BaMgPd2Zn2 in P-3m1 | DFT (r2SCAN) | plasma frequency: 4.92 eV | root-mean-square Fermi velocity: 6.79 ×10⁵ m/s | λ × ρ0: 14.5 ×10⁻¹⁶ Ω m² | minimum plasma energy ħω_p: 3.34 eV | max. plasma freq.: 5.54 eV | electrical resistivity times electron mean free path (ρ·λ) for transport along the best axis: 11.9 ×10⁻¹⁶ Ω m²
orthorhombic La4BaO6 in Cmcm, no. 63 | DFT (r2SCAN) | density: 6.65 g/cc | E_hull (compound itself excluded from the hull): 106 meV/atom | crystal binding energy relative to isolated atoms: 6.41 eV atom⁻¹ | total DOS at the Fermi energy: 0.23 per eV per atom
cubic aluminum nitride in F-43m, no. 216 | G0W0 with the Bethe-Salpeter equation (from r2SCAN) | lowest direct exciton energy (G0W0+BSE): 6.08 eV | computed exciton binding energy Eb accounted for in the optical band gap: 0.22 eV
rhombohedral Pt9Sc2Ba in R-3m, no. 166 | DFT (r2SCAN) | DOS at the Fermi level (SOC included): 0.75 per eV per atom
hexagonal In5PdLa3 in P-62m, no. 189 | DFT (r2SCAN) | spectral extent of optical hyperbolicity: 0.00 eV | absorptive part ε2 of the interband dielectric function averaged from 800 to 2500 nm: 31
RbLuNiS3 in P21/m | r2SCAN+rVV10 | cell volume per atom: 25 Å³/atom
rutile-type manganese(II) fluoride, calculated at 300 K | r2SCAN+U | 50% thermal conductivity accumulation frequency: 84 cm-1 | 90% thermal conductivity accumulation frequency: 201 cm-1
AgSnSbTe3 in P21/m | r2SCAN+rVV10 | magnitude of e²qQ/h at the Sb site: 22.6 MHz | highest nuclear quadrupole resonance frequency of antimony: 6.74 MHz